First-principles data

K2HgBrCl3 (Cm) was studied in PET-OMat-S+D3(BJ) (machine-learned potential), where its volume of the conventional unit cell equals 409.6 Å³ and its number of atoms in the cell equals 14.

Within r²SCAN, YNb2O5N (P1) is found to have a volume of the conventional unit cell of 443.2 Å³ and a number of atoms in the cell of 36.

Within r²SCAN, K2PtCl6-type rubidium hexachlorotellurate is found to have a volume of the conventional unit cell of 1095 Å³ and a number of atoms in the cell of 36.

CoIr2Zn5 intermetallic (Pbam, #55) was studied in r2SCAN+rVV10, where its volume of the conventional unit cell equals 209.9 Å³, its number of atoms in the cell equals 16 and its volume per atom equals 13.12 Å³.

V(SO4)F (P-1, #2) was studied in r2SCAN+U, where its volume of the conventional unit cell (14 atoms) equals 170.0 Å³.

the barium bismuth aluminum oxide Ba2BiAlO6 (Fm-3m, #225) was studied in HSE, where its volume of the conventional unit cell equals 530.4 Å³, its number of formula units Z equals 4 and its volume per atom equals 13.26 Å³.

Within r2SCAN+U, the magnesium nickel oxide MgNi2O4 (I4_1/a, #88) is found to have a volume of the conventional unit cell (28 atoms) of 277.8 Å³ and a volume per atom of 9.920 Å³.

ThPd2H2 (P6/mmm) was studied in r²SCAN, where its volume of the conventional unit cell equals 67.86 Å³ and its number of atoms in the cell equals 5.

Within HSE, Cu8Ti15SnO40 (P1) is found to have a volume of the conventional unit cell (Z = 1) of 681.0 Å³.

Within r²SCAN, SrCaYRuO6 (P2_1, #4) is found to have a volume of the conventional unit cell (20 atoms) of 264.4 Å³.

WNi5Al4 intermetallic (P4/mmm, #123) was studied in HSE, where its volume of the conventional unit cell equals 119.4 Å³ and its number of formula units Z equals 1.

Zn2PAs3 (Cmc21) was studied in PET-OMAD-S (machine-learned potential), where its volume of the conventional unit cell equals 513.3 Å³ and its number of formula units Z equals 4.

CoNi2 intermetallic (Immm, #71) was studied in r²SCAN, where its volume of the conventional unit cell equals 63.36 Å³ and its number of formula units Z equals 2.

Within GGA-PBEsol, cubic perovskite cesium germanium iodide is found to have a volume of the conventional unit cell of 202.4 Å³ and a number of formula units Z of 1.

Within r²SCAN, Li2MgPt4Zn intermetallic (I4_1/amd, #141) is found to have a volume of the conventional unit cell (32 atoms) of 438.7 Å³ and a volume per atom of 13.71 Å³.

Within r2SCAN+SOC, the lanthanum molybdenum tin carbide LaMo2Sn2C (P4/mmm, #123) is found to have a volume of the conventional unit cell of 116.7 Å³ and a number of atoms in the cell of 6.

Within RPBE, yttrium tritelluride (Cmcm, #63) (remark: it relaxed far from the starting structure) is found to have a volume of the conventional unit cell of 584.8 Å³, a number of formula units Z of 4 and a volume per atom of 36.55 Å³.

the yttrium gallium sulfide Y3GaS6 (Cmc2_1, #36) was studied in r²SCAN, where its volume of the conventional unit cell equals 916.8 Å³ and its number of atoms in the cell equals 40.

Within r²SCAN, Sc5Ru3 intermetallic (P6_3/mcm, #193) is found to have a volume of the conventional unit cell of 301.1 Å³ and a number of atoms in the cell of 16.

magnesium gallium selenide (R-3m, #166) was studied in HSE06+D3, where its volume of the conventional unit cell (hexagonal axes, 21 atoms) equals 509.4 Å³ and its volume per atom equals 24.26 Å³.

InGa4P3Sb2 (R3m, #160) was studied in AM05, where its volume of the conventional unit cell (hexagonal axes, 30 atoms) equals 736.7 Å³ and its volume per atom equals 24.56 Å³.

CuBe2BS4 (Pmn2_1, #31) was studied in r²SCAN, where its volume of the conventional unit cell (16 atoms) equals 228.6 Å³.

V5Ni intermetallic (Cmcm, #63) was studied in r²SCAN, where its volume of the conventional unit cell equals 305.8 Å³, its number of atoms in the cell equals 24 and its volume per atom equals 12.74 Å³.

Li2Ca2SbAs (Pmm2, #25) was studied in revTPSS, where its volume of the conventional unit cell equals 141.3 Å³, its number of formula units Z equals 1 and its volume per atom equals 23.54 Å³.